Compound	Symmetry	Method	Result
Cd₂AsBr	I4̄2d	PBEsol+D3	cell volume (16 atoms) 460.6 Å³
pyrite-type magnesium ditelluride	Pa3̄	r2SCAN meta-GGA	conventional cell volume (Z = 4) 354.7 Å³; volume per atom 29.56 Å³
SbCl₃ (antimony(III) chloride)	P6₃/mmc	HSE06+D3	unit cell volume 247.1 Å³; number of atoms in the cell 8
AuCoMn₂Sb₂	P4̄m2	MACE-MPA-0 (machine-learned potential)	cell volume V (6 atoms) 116.4 Å³
Ru₂ZrSi	Fm3̄m	r2SCAN meta-GGA	unit cell volume (16 atoms) 236.1 Å³
NaLaS2	Cmmm	HSE06 hybrid DFT	cell volume (24 atoms) 606.5 Å³
Ba₄AsSe₂Cl	P2/m	DFT (PBEsol)	cell volume V (8 atoms) 279.6 Å³
WV₂Si₆	C222	HSE06 hybrid DFT	unit-cell volume (18 atoms) 228.9 Å³